First-principles data

Crystal  Space group  Method  Remark  Result
lanthanum nickel nitride (LaNiN)  No. 131  DFT (r2SCAN)  -  volume of the unit cell (6 atoms) 98.64 Å³; volume per atom 16.44 Å³
In3Na5O4  P2  DFT (r2SCAN)  -  conventional cell volume (Z = 1) 223.0 Å³
Hf2Ga2Al intermetallic  No. 43  DFT (r2SCAN)  -  volume of the conventional unit cell (40 atoms) 698.8 Å³; volume per atom 17.47 Å³
Si3C  R3m  DFT-PBEsol  doubtful: the k-mesh, or the interpolation on it, may be too coarse  volume of the conventional unit cell (hexagonal axes) 169.4 Å³; number of atoms in the cell 12
GeS4Si3V4  No. 121  rVV10  -  volume of the unit cell 346.5 Å³; number of formula units Z 2
strontium aluminum silicide (SrAl2Si2)  No. 164  DFT (r2SCAN)  -  unit cell volume (5 atoms) 113.2 Å³
barium cadmium antimonide (BaCdSb2)  No. 139  DFT-PBEsol  -  unit cell volume (16 atoms) 490.7 Å³; volume per atom 30.67 Å³
Ge2SiTi3W3  No. 189  DFT (r2SCAN)  -  cell volume 138.6 Å³; number of formula units Z 1
Nd4NiO13Si3  No. 173  DFT (r2SCAN)  -  volume of the unit cell (42 atoms) 527.9 Å³; volume per atom 12.57 Å³
yttrium hafnium oxide (Y2Hf2O7)  No. 12  hybrid DFT (HSE06)  -  unit-cell volume 353.6 Å³; number of atoms in the cell 22; volume per atom 16.07 Å³
aluminum hafnium nitride (AlHf3N2)  No. 194  DFT (r2SCAN)  -  unit-cell volume 170.9 Å³; number of atoms in the cell 12
OSe3Te  No. 1  r²SCAN+rVV10  -  volume of the conventional unit cell 272.3 Å³; number of atoms in the cell 10
Zn5S2Te3  R3m  DFT-PBEsol  -  unit cell volume (hexagonal axes, 30 atoms) 729.8 Å³
β-O7V2Zn2  No. 12  DFT-PBEsol  doubtful: it relaxed to a cell whose proportions differ from the given one's by over 8%  conventional cell volume (Z = 2) 264.6 Å³
Ag2CdPbS2Se2  Fmm2  DFT (r2SCAN)  -  volume of the unit cell (32 atoms) 864.1 Å³
BNi4Si  No. 62  DFT (r2SCAN)  -  unit cell volume 232.6 Å³; number of formula units Z 4
LaNi2In  R-3m  DFT-PBEsol  -  volume of the unit cell (hexagonal axes) 232.7 Å³; number of atoms in the cell 12; volume per atom 19.39 Å³
MgHfAl  Pmmn  DFT (r2SCAN)  -  cell volume V (48 atoms) 961.0 Å³
ClLaSiY  No. 156  DFT-PBE  -  conventional cell volume (4 atoms) 110.1 Å³; volume per atom 27.53 Å³
TiRhAl2  Pmc21  DFT-PBEsol  -  volume of the unit cell (8 atoms) 116.5 Å³
Ruddlesden–Popper LaNaO4Ti  -  hybrid DFT (HSE06)  -  unit-cell volume (Z = 2) 184.2 Å³
CMoNTa  No. 160  hybrid DFT (HSE06)  -  conventional cell volume (hexagonal axes, 12 atoms) 127.8 Å³
AsFe2O5  No. 58  r²SCAN+U  -  conventional cell volume (32 atoms) 428.2 Å³
Zr3CrCo8  R3m  DFT-PBE  -  volume of the conventional unit cell (hexagonal axes, 36 atoms) 480.6 Å³
CuZr  Pm-3m  revPBE  -  cell volume (Z = 1) 35.21 Å³
potassium mercury bromide (KHgBr3)  No. 221  PET-MAD-S 1.6 (machine-learned potential)  -  unit cell volume (5 atoms) 170.4 Å³
Sc2TiO5  Cmc21  DFT (r2SCAN)  -  unit cell volume 399.4 Å³; number of atoms in the cell 32
F3ISn2  No. 59  HSE06+D3  -  conventional cell volume (Z = 2) 267.5 Å³; volume per atom 22.29 Å³
barium strontium titanium oxide (Ba2SrTi3O9)  No. 38  MACE-MPA-0 (machine-learned potential)  -  unit-cell volume (30 atoms) 392.3 Å³
copper indium aluminum selenide (Cu2InAlSe4)  No. 82  HSEsol  -  unit cell volume (16 atoms) 361.3 Å³
Heusler AlPd2Zr  -  revTPSS  -  cell volume (Z = 4) 261.8 Å³
titanium oxide (TiO2)  No. 14  DFT (r2SCAN)  -  unit cell volume (18 atoms) 185.0 Å³